LDA (VWN) run on CoRh8 in I4/mmm (remark: doubtful: the run may have ended in a false, metastable or unconverged electronic or spin state) finished: DOS within ~0.2 eV of E_F = 1.394 states/eV per atom